Calculated properties

GGA-PBE predicts that the niobium iridium antimonide NbIrSb [F-43m, #216] has a net magnetic moment per f.u. of 0.4 μ_B.